Computed values

Crystal	Space group	System	Method	Remark	ω_max(Γ) [cm^-1]
AcLaO2Te	I4mm, no. 107	-	r2SCAN	without LO-TO splitting	407
Rh3Ta	P63/mmc, no. 194	-	PBEsol	without LO-TO splitting	254
V3C4	Immm, no. 71	-	PBEsol	without LO-TO splitting	842
Au3Cu5	Cmmm	+2.4% biaxial strain in the (001) plane, other dimensions held	r2SCAN	without LO-TO splitting	178
tetragonal IrTi	-	-	PET-OMAD-S (machine-learned potential)	without LO-TO splitting	216
IrLaAs2	R-3m, no. 166	-	PET-MAD-S 1.6 (machine-learned potential)	without LO-TO splitting	195
NbCoSrO5	C2/c, no. 15	-	r2SCAN+U	has imaginary modes; without LO-TO splitting	871
Sr2CuO3 (distrontium cuprate)	Immm, no. 71	-2% isotropic strain within the (010) plane	PET-OMAD-S (machine-learned potential)	without LO-TO splitting	527
Zn2CdSe2Te	P3m1, no. 156	-	PBEsol	without LO-TO splitting	214
CrCa2F8	P-1, no. 2	-	r2SCAN+U	has imaginary modes; without LO-TO splitting	682
Fe3VZr2	R-3m, no. 166	under an applied pressure of 4 GPa	MACE-MPA-0 (machine-learned potential)	without LO-TO splitting	300
antiperovskite Sr3GeO	Pnma, no. 62	-	r2SCAN+rVV10	without LO-TO splitting	371
MnCoNiAu6	Cm	-	SevenNet-0 (machine-learned potential)	without LO-TO splitting	180
InAuCa	Pnma, no. 62	-	r2SCAN	without LO-TO splitting	189
KN5	Pnma	-	r2SCAN	without LO-TO splitting	1259
Si6GeCSn4	C2	-1.2% biaxial strain in the (001) plane	r2SCAN	without LO-TO splitting	580